First-principles data

PBEsol run on CsLiSi2Te3 (R3, No. 146) finished: atomic volume = 34.0 A^3/atom
HSE06+D3 run on C10H8N6 (P21/c, No. 14), strained +2.25% in shear between [100] and [010] finished: average distance from each atom to its closest neighbor = 1.158 angstrom, distance from carbon to the closest atom in its first coordination shell = 1.076 angstrom, longest C–neighbour distance in the first coordination sphere = 1.445 angstrom
r2SCAN run on rutile tin dioxide (P42/mnm, No. 136) finished: calculated E_gap = 1.73 eV; vs observed: band gap 3.6 eV (n-type)
r2SCAN+U and HSE06 run on SnMoO4 (Cmmm, No. 65) finished: max. polar LO freq. = 767 cm⁻¹
HSE06 run on beta-silicon carbide, phosphorus substituting for silicon complexed with a silicon monovacancy (P_Si–V_Si) (remark: P_Si–v_Si(+1) can rearrange into a lower defect; P_Si–v_Si can rearrange into a lower defect; v_Si can rearrange into a lower defect) finished: complex binding energy (isolated defects minus complex) for (P_Si-V_Si)^+1 formed from P_Si^+1 + V_Si^0 = 0.09 eV
r2SCAN run on x-Ca2SiO4 (P21/c) finished: average electron effective mass = 0.53 m_e
r2SCAN with HSE06 band edges run on stibiocolumbite (NbSbO4), antimony interstitial (Sb_i) (remark: further charges may be stable) finished: trap level Et − Ev (+3/+5) = 1.40 eV, trap depth Ec − Et (+3/+5) = 2.33 eV, trap level Et − Ev (+1/+3) = 2.99 eV, trap depth Ec − Et (+1/+3) = 0.74 eV
r2SCAN with HSE06 band edges run on delafossite AgRhO2 (R-3m), C on O's site, in the growth that favours it most (remark: further charges may be stable) finished: formation energy (EF = Eg/2) = 4.09 eV
r2SCAN run on Cu7Zn4Al (P-1, No. 2) finished: number of 3d electrons per copper atom in filled states = 9.8, mean energy of the filled copper 3d states measured from the Fermi level = -3.39 eV, number of 3d electrons per zinc atom in filled states = 10, mean energy of the filled zinc 3d states measured from the Fermi level = -7.82 eV, number of 3p electrons per aluminum atom in filled states = 3.1, mean energy of the filled aluminum 3p states measured from the Fermi level = -4.11 eV
r2SCAN run on Y3IrO (Cmcm, No. 63) finished: average Y Bader charge = 1.51 e, average Ir Bader charge = -2.90 e, average O Bader charge = -1.55 e
r2SCAN run on Ca2RhZn3 (R-3m), (10-11) surface, ending in Ca over RhZn2 finished: vacuum work function = 2.14 eV
PBE0 run on alpha-quartz silica, boron substituting for silicon complexed with hafnium substituting for silicon (B_Si–Hf_Si) (remark: the host may rearrange around B_Si–Hf_Si(+1)) finished: trap level Et − Ev (0/+1) = 0.73 eV
r2SCAN run on HfCu6Al6 (Immm) finished: Fermi-level DOS including spin-orbit effects = 0.30 per eV per atom, binding energy per atom relative to free atoms (SOC included) = 4.26 eV per atom
r2SCAN run on GdLu7Mo12O48 (P1, No. 1) finished: atomic volume = 20.1 A^3/atom
r2SCAN run on Zn5Al4 (I4/mmm, No. 139) finished: number of 3d electrons per zinc atom in filled states = 9.9, mean energy of the filled zinc 3d states measured from the Fermi level = -7.97 eV, number of 3p electrons per aluminum atom in filled states = 2.7, mean energy of the filled aluminum 3p states measured from the Fermi level = -4.47 eV
r2SCAN run on Y2NiPd (Pmn21, No. 31) finished: imaginary part of the interband dielectric function at 3 eV = 10, imaginary part of the interband dielectric function at 5 eV = 6.1